Simulation summary

Ba₉In₄N (P1̄), neutral In vacancy (V_In), 28-atom supercell, elemental reference states | r²SCAN | formation energy 1.18 eV
TaNb₅V₂C₄ (Pm), neutral Ta-on-Nb antisite (Ta_Nb) (site 1 of 5), 24-atom supercell, elemental reference states | r²SCAN | formation energy -0.18 eV
HfTiIr₂Co₂Zn₂ (P4̄m2), neutral Co vacancy (V_Co), 32-atom supercell, elemental reference states | N12 (remark: doubtful: it includes the strain energy of another functional's geometry) | formation energy 1.75 eV
Au₅Cu₇ (C2/m), neutral Au vacancy (V_Au) (next to 2 Au and 10 Cu), Au-rich case, periodic cell with 36 atoms | HSE (remark: doubtful: it includes the strain energy of another functional's geometry) | formation energy 1.33 eV
Rb₄Fe₂S₅ (P1̄), neutral Fe vacancy (V_Fe) (site 2 of 2), 44-atom supercell, elemental reference states | HSE (remark: not the ground state; doubtful: it includes the strain energy of another functional's geometry) | formation energy 2.26 eV
TiCo₂Al₂ (I4/mmm), neutral Al-on-Co antisite (Al_Co), 25-atom supercell, elemental reference states | r²SCAN | formation energy -0.22 eV
Ga₃Al₅As₈ (Pm), neutral As vacancy (V_As) (site 5 of 8), 64-atom supercell, elemental reference states | GGA-PBEsol | formation energy 3.73 eV
Ga₄Al₄P₇As (P1), neutral Ga vacancy (V_Ga) (site 3 of 4), 32-atom supercell, elemental reference states | N12 (remark: doubtful: it includes the strain energy of another functional's geometry) | formation energy 4.74 eV
Mg₂Sn₃ZnO₆ (Pm), neutral Mg vacancy (V_Mg) (site 2 of 2), 24-atom supercell, elemental reference states | DFT-LDA (remark: doubtful: it includes the strain energy of another functional's geometry) | formation energy 5.66 eV
WMo3N2 (P-4m2), neutral N interstitial, 24-atom cell, from the pure elements | r²SCAN+SOC (remark: doubtful: it includes the strain energy of another functional's geometry) | formation energy -0.45 eV
SnBr₂ (P6₃/m), neutral Sn-on-Br antisite (Sn_Br) (2-fold site), Sn-rich case, periodic cell with 36 atoms | r²SCAN+rVV10 | formation energy 2.13 eV
Ge₆SnSe₈, neutral Se vacancy (V_Se) (next to 2 Ge and 1 Sn) in a sheet, 30-atom supercell, elemental reference states | GGA-PBEsol | formation energy 1.30 eV
BaNpP2O8 (C2/c), neutral O vacancy (site 3 of 4), 48-atom cell, from the pure elements | r²SCAN (remark: doubtful: it includes the strain energy of another functional's geometry) | formation energy 4.98 eV
Cs₄TeHI (I4mm), neutral Cs vacancy (V_Cs) (next to 1 H), 35-atom supercell, elemental reference states | GGA-PBEsol | formation energy 2.40 eV
Nb2MoAl3N6 (P3m1), neutral H interstitial, 48-atom cell, from the pure elements | GGA-PBEsol (remark: doubtful: the cells may differ in a second way, such as a distortion that only some of them made, so their differences needn't come from the stated change) | formation energy -0.57 eV
Ga₇As₂Sb₅ (Cm), neutral Sb vacancy (V_Sb) (site 1 of 5), 42-atom supercell, elemental reference states | GGA-PBEsol (remark: doubtful: a label or description may not fit the structure that was computed) | formation energy 2.35 eV
MnPd7 (Fm-3m), neutral H interstitial, 32-atom cell, Pd-rich | GGA-PBEsol (remark: not the ground state) | formation energy -0.22 eV
Ba₂LuBiO₆ (C2/m), neutral O vacancy (V_O) (4-fold site), 30-atom supercell, elemental reference states | optPBE-vdW (remark: doubtful: it includes the strain energy of another functional's geometry) | formation energy 2.77 eV
LaZnGa₃ (P1̄), neutral Ga vacancy (V_Ga) (5-fold site), 30-atom supercell, elemental reference states | PET-MAD-S 1.6 (machine-learned potential) | formation energy 0.68 eV
K₄Ta₃NbO₁₂ (Im3̄m), neutral K vacancy (V_K), 40-atom supercell, elemental reference states | r²SCAN+rVV10 | formation energy 5.16 eV
YNi₂Al₃ (P6/mmm), neutral Y vacancy (V_Y) (6-fold site), 36-atom supercell, elemental reference states | optB88-vdW (remark: doubtful: it includes the strain energy of another functional's geometry) | formation energy 3.36 eV
CdHg3S2Te2 (R3m), neutral Cd vacancy, 32-atom cell, from the pure elements | r²SCAN (remark: doubtful) | formation energy 1.97 eV
CsCu₂Br₃ (Cmcm), neutral Br vacancy (V_Br), 4c site (0, 0.63, 0.25), under Br-rich conditions | r²SCAN+rVV10 | formation energy 2.67 eV
CaZnSi (P6₃/mmc), neutral Si vacancy (V_Si), 24-atom supercell, elemental reference states | r²SCAN-L (remark: doubtful: it includes the strain energy of another functional's geometry) | formation energy 2.07 eV